DFT results

| Formula | Space group | Case | Method | Median free path (heat carriers) [nm] | Median speed (heat carriers) [km/s] | Median lifetime (heat carriers) [ps] |
|---|---|---|---|---|---|---|
| ScTeO₃F | Pnna | at 600 K | DFT-r2SCAN | 3.0 | 2.2 | 1.5 |
| Ba₂SiSe₄ | P2₁/m | at 600 K | r2SCAN+rVV10 | 6.9 | 1.7 | 3.5 |
| AlGeTe | R-3m | at 300 K | r2SCAN+rVV10 | 98 | 2.0 | 50 |
| Ga₂Sr₃O₆ | I4/mmm | at 300 K | DFT-r2SCAN | 17 | 3.3 | 5.2 |
| ZnGeO₃ | C2/c | at 600 K | DFT-r2SCAN | 13 | 3.1 | 3.3 |
| alpha-PbO | P4/nmm | at 600 K | r2SCAN+rVV10 | 9.5 | 1.9 | 6.0 |
| IrNiBa₂O₆ | Fm-3m | at 600 K | r2SCAN+U | 16 | 2.8 | 6.2 |
| Nb₂CaO₆ | Pbcn | at 600 K | DFT-r2SCAN | 8.1 | 2.9 | 2.8 |
| ZnSrB₂O₅ | C2 | at 600 K | DFT-r2SCAN | 8.3 | 3.0 | 2.5 |
| CdGeP₂ chalcopyrite | - | at 300 K | DFT-r2SCAN | 340 | 2.6 | 120 |
| Mn₂BaP₂ | I4/mmm | at 300 K | DFT-r2SCAN | 23 | 2.2 | 12 |
| AlCrRhO6 | P42nm | at 600 K | DFT-r2SCAN | 27 | 4.5 | 4.7 |
| CoSiF6 | R-3 | at 300 K | r2SCAN+U | 25 | 3.5 | 6.8 |
| AgPdCrO4 | Imma | at 300 K | r2SCAN+U | 12 | 2.3 | 6.5 |
| Ba3TeO6 | R-3 | at 600 K | DFT-r2SCAN | 19 | 2.1 | 7.9 |
| Zr₅Te₆ | P-3m1 | at 300 K | r2SCAN+rVV10 | 19 | 2.1 | 9.1 |
| ZnFeP₂O₈ | P2₁/m | at 300 K | r2SCAN+U | 23 | 3.1 | 6.5 |
| MnZnCa₃O₆ | R-3c | at 600 K | r2SCAN+U | 5.4 | 3.5 | 1.4 |
| BaCaVO₉P₂ | P2₁/c | at 600 K | r2SCAN+U | 5.9 | 2.6 | 2.2 |
| NbTaCu₆S₈ | P-4m2 | at 300 K | DFT-r2SCAN | 50 | 2.1 | 20 |